Within r2SCAN, hexagonal Fe7C3 is found to have a shortest Fe–C bond length of 1.93 Å.
Cu2BaSi (space group #59) was studied in r2SCAN, where its shortest Cu–Cu bond length equals 2.43 Å, its shortest Cu–Si bond length equals 2.45 Å and its shortest Ba–Cu bond length equals 3.14 Å.
C24H28O11S2 (space group #5) was studied in r2SCAN+rVV10, where its shortest C–H bond length equals 1.08 Å, its shortest C–O bond length equals 1.21 Å, its shortest C–C bond length equals 1.39 Å and its shortest O–S bond length equals 1.43 Å.
Within r2SCAN+rVV10, La7SbSe5 (space group Cmcm) is found to have a shortest La–Se bond length of 2.95 Å and a shortest La–Sb bond length of 3.19 Å.
Ti2UNa3S6 (space group #12) was studied in r2SCAN, where its shortest Ti–S bond length equals 2.53 Å, its shortest U–S bond length equals 2.69 Å and its shortest Na–S bond length equals 2.77 Å.
Within r2SCAN, MnSrPF (space group #129) is found to have a shortest Mn–P bond length of 2.45 Å and a shortest Sr–F bond length of 2.47 Å.
Within r2SCAN+rVV10, SrCI (space group C2/m) is found to have a shortest C–C bond length of 1.25 Å, a shortest Sr–C bond length of 2.79 Å and a shortest Sr–I bond length of 3.25 Å.
ZnAu5Sc6 (space group #65) was studied in r2SCAN, where its shortest Sc–Au bond length equals 2.76 Å and its shortest Sc–Zn bond length equals 2.93 Å.
Within r2SCAN+rVV10, Re2CuAgO8 (space group #12) is found to have a shortest Re–O bond length of 1.73 Å, a shortest Cu–O bond length of 2.00 Å and a shortest Ag–O bond length of 2.09 Å.
Within r2SCAN, MoCuO4 (space group #63) is found to have a shortest Mo–O bond length of 1.71 Å and a shortest Cu–O bond length of 1.98 Å.
Within r2SCAN, Nb14Ba13O42 (space group #2) is found to have a shortest Nb–O bond length of 2.02 Å and a shortest Ba–O bond length of 2.84 Å.
YAsO (space group #44) was studied in r2SCAN, where its shortest Y–O bond length equals 2.25 Å and its shortest As–As bond length equals 2.57 Å.